DFT results

CuLaTe2 (P21/c) (elements: metals) was studied in r2SCAN+rVV10, where its lowest formation energy of an A_B + B_A antisite defect pair equals 3.46 eV.
MnInO4B (Pnma) (elements: metals) was studied in r2SCAN+U, where its lowest formation energy of an A_B + B_A antisite defect pair equals 0.26 eV.
Al2Ni5Fe (Pbam) was studied in r2SCAN meta-GGA, where its lowest formation energy of an A_B + B_A antisite defect pair equals 0.15 eV.
Within r2SCAN meta-GGA, FeTe2 (Pa-3) (remark: another defect is cheaper) is found to have a lowest formation energy of an A_B + B_A antisite defect pair of 3.32 eV.
Within r2SCAN meta-GGA, Zr2ScSb (Cmcm) is found to have a lowest formation energy of an A_B + B_A antisite defect pair of 0.40 eV.
Within r2SCAN meta-GGA, Co4FePr (P-6m2) is found to have a lowest formation energy of an A_B + B_A antisite defect pair of -0.07 eV.
Within r2SCAN+rVV10, Tl2Pd3S4 (Fmmm) is found to have a lowest formation energy of an A_B + B_A antisite defect pair of 2.43 eV.
ZnCuLaP2 (P3m1) was studied in r2SCAN meta-GGA, where its lowest formation energy of an A_B + B_A antisite defect pair equals -0.01 eV.
Co2FeAl (Fm-3m) (elements: metals) was studied in r2SCAN meta-GGA, where its lowest formation energy of an A_B + B_A antisite defect pair equals 0.34 eV.
ZnCeCsS3 (Cmcm) (elements: metals) was studied in r2SCAN meta-GGA, where its lowest formation energy of an A_B + B_A antisite defect pair equals 2.15 eV.